DFT results

Stillinger-Weber (force field) run on Zn4S3Se [#156] finished: volume of the conventional unit cell (8 atoms) = 164.8 Å³